First-principles data

crystal; symmetry; system; functional; work function [eV]
Al₄ZnIr₅; P4/mmm, #123; (101) facet, 11.7 Å thick film; GAM; 3.93
Zr₃P; P4₂/n, #86; (130) facet; r2SCAN; 3.43
AlCuNi; I4mm, #107; (110) facet, 4.1 Å thick film; r2SCAN; 4.68
BaB₂C₅; Amm2, #38; (100) facet; r2SCAN+rVV10; 1.98